Computed values

Calculations on Br2Mg2NaP [P-3m1, #164] with r2SCAN+rVV10 yield a ΔEf of -1.31 eV/atom.